First-principles data

| compound | space group | method | elastic constant (C11) [GPa] | elastic constant (C12) [GPa] | elastic constant (C13) [GPa] | elastic constant (C22) [GPa] | elastic constant (C23) [GPa] | elastic constant (C33) [GPa] |
|---|---|---|---|---|---|---|---|---|
| CsEu2I5 | P21/c | r2SCAN+rVV10 | 37.2 | 16.3 | 14.2 | 32.1 | 13.3 | 31.0 |